DFT results

Q: What does r2SCAN meta-GGA give for rhombohedral Sr8Ca2O9 (strontium calcium oxide) (R-3m, No. 166)?
A: The cell volume (hexagonal axes, Z = 3) is 1020 Å³ and the volume per atom is 17.89 Å³.